Calculated properties

compound; symmetry; theory; energy of mixing ΔE_mix (reference states: K₂ScBiTe₄ and Cs₂ScBiTe₄, both in space group P2/m) [meV atom⁻¹]
BiCsKScTe₄; P2/m; SCAN; 3.015